PET-OMat-S (machine-learned potential) gives triclinic Ge4Hf3Sb4Sc (P-1, No. 2) a cell volume V (24 atoms) of 507.9 Å³.